## rhombohedral Fe3ZnSb12 [R-3]
DFT-r2SCAN results
energy above hull (E_hull): 85 meV/atom
E_coh: 2.81 eV per atom
electronic density of states at the Fermi level N(E_F): 0.36 per eV per atom
bare electronic specific heat coefficient γ: 13.8 mJ/(mol K²)
density ρ: 7.00 g cm⁻³
SOC-corrected formation energy: 0.069 eV per atom

## Rh5PtZn6 [Cmmm]
DFT-r2SCAN results
energy above hull (E_hull): 2 meV/atom
E_coh: 3.96 eV per atom
electronic density of states at the Fermi level N(E_F): 0.40 per eV per atom
bare electronic specific heat coefficient γ: 11.2 mJ/(mol K²)
density ρ: 11.37 g cm⁻³
SOC-corrected formation energy: -0.479 eV per atom

## tetragonal La2Ir3ZnSn4 [P-4m2]
DFT-r2SCAN results
energy above hull (E_hull): 59 meV/atom
E_coh: 5.00 eV per atom
electronic density of states at the Fermi level N(E_F): 0.57 per eV per atom
bare electronic specific heat coefficient γ: 13.5 mJ/(mol K²)
density ρ: 10.38 g cm⁻³
SOC-corrected formation energy: -0.615 eV per atom

## monoclinic MnAlB [C2/m]
PBEsol+DMFT results
γ_el: 3.252 mJ/(mol K²)

## rhombohedral CdSnF6 [R-3]
DFT-r2SCAN results
vibrational entropy at 50 K: 28.0 J/(mol K)
vibrational entropy at 100 K: 75.2 J/(mol K)
vibrational entropy at 200 K: 158.4 J/(mol K)
vibrational entropy at 298 K: 221.6 J/(mol K)
vibrational entropy at 600 K: 348.8 J/(mol K)
vibrational entropy at 1000 K: 447.2 J/(mol K)

## tetragonal V2WRu3 [P4/mmm]
DFT-r2SCAN results
energy above hull (E_hull): 83 meV/atom
E_coh: 6.20 eV per atom
electronic density of states at the Fermi level N(E_F): 0.83 per eV per atom
bare electronic specific heat coefficient γ: 11.82 mJ/(mol K²)
density ρ: 11.79 g cm⁻³
SOC-corrected formation energy: -0.162 eV per atom

## LaRhGa5 [P4/mmm]
DFT-r2SCAN results
energy above hull (E_hull): 73 meV/atom
E_coh: 3.96 eV per atom
electronic density of states at the Fermi level N(E_F): 0.30 per eV per atom
bare electronic specific heat coefficient γ: 4.90 mJ/(mol K²)
density ρ: 7.21 g cm⁻³

## Pt7Ni [Fm-3m], -3% uniaxial strain along [111], other dimensions held
PBEsol+DMFT results
γ_el: 37.344 mJ/(mol K²)

## amorphous Co73Fe15B12
DFT-r2SCAN results
remark: a learned potential made the glass
phonon contribution to the entropy at room temperature: 3.26 k_B per atom
energy of zero-point motion: 43.5 meV/atom

## CaFe2Si2 [I4/mmm], -2% uniaxial strain along [001]
PBEsol+DMFT results
γ_el: 15.925 mJ/(mol K²)

## CuPt-ordered InSb0.5As0.5
r²SCAN+rVV10, harmonic results
highest lattice vibrational frequency from the r2SCAN meta-GGA: 218 1/cm
S_vib(298 K, r2SCAN): 82.8 J/(mol K)
r2SCAN most negative phonon frequency (0 if no imaginary modes): 0 1/cm
1D u_rms(Sb) at 0 K (r2SCAN): 0.0407 Å
average vibrational frequency of Sb (r2SCAN): 128 1/cm
antimony mean force constant ⟨F⟩ calculated with r2SCAN: 146 N/m

## tetragonal ordered Hf2Sn0.5Ge0.5 [P4/mcc]
DFT-r2SCAN results
energy above hull (E_hull): 52 meV/atom
E_coh: 5.95 eV per atom
electronic density of states at the Fermi level N(E_F): 0.36 per eV per atom
bare electronic specific heat coefficient γ: 2.55 mJ/(mol K²)
density ρ: 12.14 g cm⁻³
SOC-corrected formation energy: -0.518 eV per atom

## orthorhombic Y2NiSi3 [Fmmm]
DFT-r2SCAN results
energy above hull (E_hull): 0.0 meV/atom
E_coh: 5.39 eV per atom
electronic density of states at the Fermi level N(E_F): 0.43 per eV per atom
bare electronic specific heat coefficient γ: 6.06 mJ/(mol K²)
density ρ: 4.81 g cm⁻³

## orthorhombic FeIn2PuO8 [Cmmm]
r²SCAN+U results
C_v(50 K): 41 J/(mol K)
C_v(100 K): 104 J/(mol K)
C_v(200 K): 193 J/(mol K)
C_v(298 K): 238 J/(mol K)
C_v(600 K): 281 J/(mol K)
C_v(1000 K): 293 J/(mol K)

## Cu2Al3 with Ni on 2 of 8 Cu sites
DFT-r2SCAN results
volume change relative to the constituent elements: 1.55 %
formation enthalpy: -0.330 eV/atom
E(compound) − E(competing phases): -0.021 eV/atom

## orthorhombic BiAlO3 [Pcca]
DFT-r2SCAN results
vibrational entropy at 50 K: 10.5 J/(mol K)
vibrational entropy at 100 K: 31.0 J/(mol K)
vibrational entropy at 200 K: 70.5 J/(mol K)
vibrational entropy at 298 K: 104.0 J/(mol K)
vibrational entropy at 600 K: 177.5 J/(mol K)
vibrational entropy at 1000 K: 237.5 J/(mol K)

## tetragonal Ba2CuN2(1 0 0) surface [I4/mmm], d_slab = 4.0 Å
PBEsol+DMFT results
γ_el: 3.355 mJ/(mol K²)

## melt-quenched amorphous 44.2SnO2-39.5ZnO-16.3Ga2O3 (mol%)
r²SCAN+rVV10 results
remark: a learned potential made the glass
phonon contribution to the entropy at room temperature: 2.48 k_B per atom
energy of zero-point motion: 66.2 meV/atom

## hexagonal Y5Ge3O [P63/mcm]
DFT-r2SCAN results
energy above hull (E_hull): 7 meV/atom
E_coh: 5.41 eV per atom
electronic density of states at the Fermi level N(E_F): 0.34 per eV per atom
bare electronic specific heat coefficient γ: 7.20 mJ/(mol K²)
density ρ: 5.82 g cm⁻³

## rhombohedral PdAuCu2 [R3m]
PBEsol+DMFT results
γ_el: 2.964 mJ/(mol K²)

## ZrTaRu2 [Fm-3m]
DFT-r2SCAN results
energy above hull (E_hull): 57 meV/atom
E_coh: 7.08 eV per atom
electronic density of states at the Fermi level N(E_F): 0.74 per eV per atom
bare electronic specific heat coefficient γ: 6.96 mJ/(mol K²)
density ρ: 11.98 g cm⁻³
SOC-corrected formation energy: -0.523 eV per atom

## cubic Ag3VTe4 [P-43m]
r²SCAN+rVV10 results
C_v(50 K): 92.0 J/(mol K)
C_v(100 K): 149.6 J/(mol K)
C_v(200 K): 184.0 J/(mol K)
C_v(298 K): 192.0 J/(mol K)
C_v(600 K): 197.6 J/(mol K)
C_v(1000 K): 199.2 J/(mol K)

## cubic Ta2CrFe [Fm-3m], +2% (001) biaxial strain
PBEsol+DMFT results
γ_el: 6.128 mJ/(mol K²)

## Ta2Nb5 [R-3m], (10-11) surface, 7.9 Å film
PBEsol+DMFT results
γ_el: 25.508 mJ/(mol K²)